Q: What does r²SCAN give for Li<sub>2</sub>GeIrO<sub>6</sub> (Pnn2)?
A: The maximum on-site magnetic moment is 1.02 μ_B, the J<sub>s</sub> is 0.00 T and the FM stabilisation energy against the most favourable competing order is -83.1 meV per magnetic atom.

Task: estimate the PBEsol result for NiPt<sub>2</sub> (P-3m1).
Answer: maximum on-site magnetic moment 0.84 μ_B, J<sub>s</sub> 0.38 T, magnitude of the spin polarization at the Fermi level 50 % and FM stabilisation energy against the most favourable competing order 15 meV per magnetic atom

Q: What does r²SCAN+rVV10 give for V<sub>2</sub>Au<sub>3</sub>P<sub>3</sub> (Pmmn) (remark: the magnetic order is undecided)?
A: The maximum on-site magnetic moment is 0.86 μ_B, the J<sub>s</sub> is 0.09 T and the magnitude of the spin polarization at the Fermi level is 10 %.

Q: What does r²SCAN give for YZrTe<sub>2</sub> (R-3m)?
A: The maximum on-site magnetic moment is 0.79 μ_B, the J<sub>s</sub> is 0.00 T, the magnitude of the spin polarization at the Fermi level is 0.00 % and the FM stabilisation energy against the most favourable competing order is -56 meV per magnetic atom.

Task: estimate the r²SCAN result for U<sub>4</sub>Os<sub>7</sub>Si<sub>6</sub> (Im-3m).
Answer: maximum on-site magnetic moment 1.86 μ_B, J<sub>s</sub> 0.00 T, magnitude of the spin polarization at the Fermi level 0.00 % and FM stabilisation energy against the most favourable competing order -62 meV per magnetic atom

Q: What does r²SCAN+rVV10 give for GdIn13Se21 (P1) (remark: the magnetic order is undecided)?
A: The maximum on-site magnetic moment is 6.98 μ_B, the J<sub>s</sub> is 0.09 T and the FM stabilisation energy against the most favourable competing order is 0.0 meV per magnetic atom.

Q: What does r²SCAN give for YMn7Co16Al8 (Fm-3m, No. 225)?
A: The maximum on-site magnetic moment is 3.22 μ_B, the J<sub>s</sub> is 0.00 T, the magnitude of the spin polarization at the Fermi level is 0.00 % and the FM stabilisation energy against the most favourable competing order is -9 meV per magnetic atom.

Q: What does r²SCAN give for La<sub>3</sub>SiN (Pnma)?
A: The maximum on-site magnetic moment is 0.07 μ_B, the J<sub>s</sub> is 0.06 T and the magnitude of the spin polarization at the Fermi level is 6 %.

Q: What does r²SCAN give for BiRuO5 (P1)?
A: The maximum on-site magnetic moment is 0.44 μ_B, the J<sub>s</sub> is 0.00 T and the FM stabilisation energy against the most favourable competing order is -2 meV per magnetic atom.

Task: estimate the r²SCAN result for La<sub>3</sub>Cr<sub>2</sub>N<sub>6</sub> (I4/mmm).
Answer: maximum on-site magnetic moment 1.22 μ_B, J<sub>s</sub> 0.00 T, magnitude of the spin polarization at the Fermi level 0.00 % and FM stabilisation energy against the most favourable competing order -7 meV per magnetic atom

Task: estimate the r²SCAN result for NdCo2In (Pmma, No. 51) (remark: 4f moments left out; the magnetic order is undecided).
Answer: maximum on-site magnetic moment 2.02 μ_B, J<sub>s</sub> 0.55 T, magnitude of the spin polarization at the Fermi level 16 % and FM stabilisation energy against the most favourable competing order 1 meV per magnetic atom

Task: estimate the r²SCAN result for Fe<sub>7</sub>GaAl<sub>4</sub> (Cm) (remark: the magnetic order is undecided).
Answer: maximum on-site magnetic moment 2.80 μ_B, J<sub>s</sub> 0.00 T, magnitude of the spin polarization at the Fermi level 0.00 % and FM stabilisation energy against the most favourable competing order -2 meV per magnetic atom

In experiments on Fe2(SO4)3 (monoclinic, P21/c), the ordered moment is 4.52 μB (for Fe, 4.2 K, both Fe sites constrained equal, powder neutron diffraction).
Task: estimate the r²SCAN+U result for mikasaite (Fe<sub>2</sub>(SO<sub>4</sub>)<sub>3</sub>).
Answer: maximum on-site magnetic moment 4.08 μ_B, J<sub>s</sub> 0.00 T and FM stabilisation energy against the most favourable competing order -18 meV per magnetic atom